{"compound": "Li3Ni2OsO6", "space_group": "C2/m", "method": "r2SCAN+U", "elastic constant C46 [GPa]": -14.6}
{"compound": "lithium lanthanum plutonium nitride (LiLaPu2N4)", "space_group": "Cmcm", "method": "r2SCAN", "unscreened plasma frequency [eV]": 0.43, "square root of the mean-square Fermi velocity [×10⁵ m/s]": 2.18, "product of electrical resistivity ρ and carrier mean free path λ [×10⁻¹⁶ Ω m²]": 685, "minimum plasma energy ħω_p [eV]": 0.10, "maximum plasma frequency [eV]": 0.61, "ρλ product along the best axis [×10⁻¹⁶ Ω m²]": 384}